{"formula": "In₂MnSe₃S", "sg": "P1", "xc": "r²SCAN+rVV10", "S_vib at 50 K [J/(mol K)]": 43.4, "S_vib at 100 K [J/(mol K)]": 105.7, "S_vib at 200 K [J/(mol K)]": 200.9, "S_vib at 298 K [J/(mol K)]": 264.6, "S_vib at 600 K [J/(mol K)]": 382.9, "S_vib at 1000 K [J/(mol K)]": 471.8}
{"formula": "Hg₂Na₃", "sg": "P4₂/mnm", "xc": "r2SCAN meta-GGA", "ΔE_hull [meV per atom]": 53, "cohesive energy E_c [eV atom⁻¹]": 1.01, "density of states at the Fermi level [per eV per atom]": 0.43, "γ_bare [mJ/(mol K²)]": 5.10, "crystallographic density D_x [g/cc]": 5.77, "spin-orbit-corrected formation energy per atom [eV atom⁻¹]": -0.202, "experimental value": "density 5.66 g/cm³ (Hg2Na3 type, X-ray density from lattice parameters), formation enthalpy -94.4 kJ/mol"}